Simulation summary

Task: estimate the TM result for wurtzite MgO (P63mc).
Answer: cell volume 47.14 Å³, number of atoms in the cell 4 and volume per atom 11.79 Å³

Task: estimate the r2SCAN+rVV10 result for Ga₃SiCN₃ (No. 6).
Answer: cell volume 87.76 Å³ and number of atoms in the cell 8

Q: What does PET-OMAD-S (machine-learned potential) give for zinc-blende GaN (No. 216)?
A: The cell volume (Z = 4) is 91.06 Å³ and the volume per atom is 11.38 Å³.

Task: estimate the GGA-PBEsol result for Ba₃ZrOsO₇ (No. 107).
Answer: cell volume 355.8 Å³ and number of formula units Z 2

Task: estimate the r2SCAN+U+rVV10 result for cubic BaTiO₃.
Answer: cell volume (Z = 1) 63.30 Å³

Task: estimate the r2SCAN meta-GGA result for NbTiVSi₆ (No. 42).
Answer: cell volume 497.2 Å³ and number of formula units Z 4

Q: What does GGA-PBEsol give for Sr2RuSnO6 (I4/m)?
A: The cell volume is 253.4 Å³ and the number of atoms in the cell is 20.

Q: What does vdW-DF3-opt2 give for TiTe₅ (No. 63)?
A: The cell volume (Z = 4) is 749.0 Å³.

Task: estimate the HSE06+D3 result for alpha-BeCl₂.
Answer: cell volume 259.8 Å³ and number of formula units Z 4

Task: estimate the r2SCAN meta-GGA result for Mg₂GaO₂(BO₃) (No. 15).
Answer: cell volume 340.2 Å³, number of formula units Z 4 and volume per atom 9.450 Å³

Task: estimate the r2SCAN meta-GGA result for Be₃GeS₅ (No. 20).
Answer: cell volume 604.8 Å³, number of formula units Z 4 and volume per atom 16.80 Å³

Task: estimate the r2SCAN meta-GGA result for Co₂FeAl (No. 225).
Answer: cell volume 181.1 Å³ and number of formula units Z 4

Task: estimate the GGA-PBEsol result for InAu2Sb (P1).
Answer: cell volume (Z = 1) 85.47 Å³

Task: estimate the r2SCAN+rVV10 result for Mg₂HfN₂ (No. 166).
Answer: cell volume (hexagonal axes) 200.5 Å³ and number of formula units Z 3

Q: What does r2SCAN+SOC give for ZrSc₇Sn₄ (No. 121)?
A: The cell volume is 570.0 Å³ and the number of formula units Z is 2.

Task: estimate the r2SCAN meta-GGA result for Hg₂Mo₂O₇ (No. 2).
Answer: cell volume (Z = 2) 331.8 Å³